First-principles data

1. Ca8Ir2Cu (Cm): r2SCAN plasma frequency 2.03 eV, v_F,rms 3.18 ×10⁵ m/s, bulk resistivity × electron mean free path 40.4 ×10⁻¹⁶ Ω m², lowest free-carrier plasma energy 1.79 eV, max. plasma freq. 2.34 eV, resistivity × MFP along the best axis 30.4 ×10⁻¹⁶ Ω m²
2. HfMn2Pt8 (C2/m): r2SCAN unsigned on-site spin magnetic moment (Mn, w/ SOC) 4.01 μ_B
3. LiB6C (Amm2): r²SCAN with spin–orbit coupling relaxation-time-normalized electrical conductivity of the undoped crystal at 900 K 0.00054 ×10¹⁸ per Ω m s
4. amorphous Zr41La30Hf21Sr8 oxide: r2SCAN (remark: a learned potential made the glass) static dielectric constant ε_0 21.444